First-principles data

We ran r2SCAN on Ru2Ni6Pa2P (Amm2) and found that its unit cell volume is 311.3 Å³ and its number of atoms in the cell is 22.
When Sc4RuPd2Zn (R-3m) is calculated with HSE06, the unit cell volume (hexagonal axes) is 425.3 Å³ and the number of atoms in the cell is 24.
We ran rev-vdW-DF2 on Nb2TaTe5 (C2/m) and found that its unit cell volume (32 atoms) is 840.6 Å³.
We ran r2SCAN on U2CaSr3N6 (C2/m) and found that its unit cell volume (24 atoms) is 393.8 Å³.
When Sn2Pb3Se5 (R-3m) is calculated with HISS, the unit cell volume (hexagonal axes) is 849.4 Å³ and the number of formula units Z is 3.
When AgAuYSc (F-43m) is calculated with PET-OMAD-S (machine-learned potential), the unit cell volume is 333.4 Å³, the number of formula units Z is 4 and the volume per atom is 20.84 Å³.
When pilsenite (Bi4Te3) is calculated with rev-vdW-DF2, the unit cell volume (hexagonal axes) is 728.1 Å³ and the number of formula units Z is 3.
We ran r2SCAN on Tm2CuO4 (I4/mmm) and found that its unit cell volume is 164.2 Å³ and its number of formula units Z is 2.
We ran PBE on TaMo3N4 (R-3m) and found that its unit cell volume (hexagonal axes, Z = 3) is 249.2 Å³.
We ran r2SCAN on SbTiO3 (R3m) and found that its unit cell volume (hexagonal axes) is 205.3 Å³ and its number of formula units Z is 3.
When ordered AlSb0.5P0.5 (P-6m2) is calculated with PBE+D3(BJ), the unit cell volume is 96.41 Å³ and the number of atoms in the cell is 4.
When MoLi4O5 (C2/c) is calculated with r2SCAN+U, the unit cell volume (Z = 4) is 346.0 Å³.
When Mg3RhIn2 (Cmmm) is calculated with r2SCAN, the unit cell volume (Z = 4) is 470.6 Å³.
When LuPO4 (P4/nbm) is calculated with WC, the unit cell volume (Z = 2) is 124.1 Å³ and the volume per atom is 10.34 Å³.
We ran SG4 on CuRu2Hf3 (P4/mmm) and found that its unit cell volume is 98.92 Å³, its number of formula units Z is 1 and its volume per atom is 16.49 Å³.
When Pd4Ba4TeSe3 (Imm2) is calculated with r2SCAN, the unit cell volume is 639.5 Å³ and the number of formula units Z is 2.
When Li6TeO6 (R-3) is calculated with HSE06, the unit cell volume (hexagonal axes, Z = 3) is 384.3 Å³.
We ran PET-OMat-S (machine-learned potential) on ZrSi3CGe3 (Pmm2) and found that its unit cell volume is 160.5 Å³ and its number of atoms in the cell is 8.
When GaAlInP3 (Cc) is calculated with SCAN+rVV10, the unit cell volume is 522.3 Å³ and the number of formula units Z is 4.
We ran r2SCAN+rVV10 on W2HfO8 (C2/c) and found that its unit cell volume is 553.1 Å³ and its number of formula units Z is 4.
We ran HISS on Sn5Ag3 (Cm) and found that its unit cell volume is 384.0 Å³, its number of formula units Z is 2 and its volume per atom is 24.00 Å³.
We ran r2SCAN on CuV5B6 (Amm2) and found that its unit cell volume (Z = 2) is 214.1 Å³.
We ran r2SCAN+rVV10 on Be3ZnSe4 (P-43m) and found that its unit cell volume (8 atoms) is 147.4 Å³.
When ordered SnSe0.5Te0.5 (P4/mmm) is calculated with r2SCAN+rVV10, the unit cell volume is 117.3 Å³ and the number of atoms in the cell is 4.